Calculated properties

With r²SCAN+rVV10, we obtain for AuCa6Sb2 (P-62m) a colour CIELAB (L*) of 64, a colour CIELAB (a*) of 8, a colour CIELAB (b*) of 11 and a colour CIELAB (C*) of 13.

Calculations on AuNa6F12 (P-1) with r2SCAN meta-GGA yield a calculated band gap of 1.1 eV.

Calculations on mobile holes (h⁺) in Hg3Bi2S2Cl8 (C2/m) with HSE06 + spin-orbit coupling yield a highest power factor over relaxation time (300 K) of 12 ×10¹⁰ W/(m K² s), a highest power factor over relaxation time (600 K) of 15 ×10¹⁰ W/(m K² s) and a highest power factor over relaxation time (900 K) of 16 ×10¹⁰ W/(m K² s).

Calculations on ZnK2GeS4 (I-42m) with HSE06 hybrid DFT yield a calculated least direct gap of 4.03 eV, a density of 3.00 g/cm³ and an energy above competing phases of 40 meV/atom.

With r²SCAN+rVV10, we obtain for LaCuSe2 (P2/m) an isochoric specific heat at 298 K of 0.268 J/(g K).

With DFT-LDA, we obtain for Zn2Ni3Ti (P4/mmm) a density of states within about 0.2 eV of the Fermi level of 0.689 states/eV per atom.

With HSE06 hybrid DFT, we obtain for sulfur on the phosphorus site in Sn2Ba3P4 (P21/c) (site multiplicity 4, Wyckoff letter e, coordinates 0.07 0.68 0.2) (remark: further charges may be stable) a transition level above valence band (+1/-1) of 1.27 eV and a transition level below conduction band (+1/-1) of 0.07 eV.

With r2SCAN meta-GGA, we obtain for NbTa2Hf (F-43m) an energy of formation of 0.1 eV/atom.

Calculations on 197Au Mössbauer spectroscopy of AuAgSc2 (Fm-3m) with r2SCAN meta-GGA yield a quadrupole splitting (Au) of 0.00 mm/s.

Calculations on Pd3Sr2O8 (R-3m) with r2SCAN meta-GGA yield a bulk over shear modulus of 2.98, a longitudinal sound speed of 5.54 km/s, a transverse sound speed of 2.67 km/s, a mean sound speed of 3.00 km/s, a Debye temperature of 371 K and a minimum lattice thermal conductivity of 1.0 W/(m K).

With HSE06 hybrid DFT, we obtain for a random alloy of Lu1.8Bi0.2Sn2O7 (Fd-3m) a calculated band gap of 4.4 eV.

Calculations on NiFe3As4 (Pm) with r2SCAN meta-GGA yield a log moment slope with log volume of 2.29 and a hydrostatic bulk modulus of 98.7 GPa.